DFT results

We ran r2SCAN+rVV10 on CoI3 [R-3] (remark: without LO-TO splitting) and found that its highest phonon wavenumber at q = 0 (without LO–TO splitting) is 249 cm⁻¹.

We ran DFT-r2SCAN on MgCa3O4 [Cmmm] (remark: without LO-TO splitting) and found that its highest phonon wavenumber at q = 0 (without LO–TO splitting) is 538 cm⁻¹.

We ran DFT-r2SCAN on InCu2Bi [Pm] (at 8 GPa) (remark: without LO-TO splitting) and found that its highest phonon wavenumber at q = 0 (without LO–TO splitting) is 215 cm⁻¹.

When HfGe(BO₃)₂ [R-3, rhombohedral] is calculated with DFT-r2SCAN (remark: has imaginary modes; without LO-TO splitting), the highest phonon wavenumber at q = 0 (without LO–TO splitting) is 1240 cm⁻¹.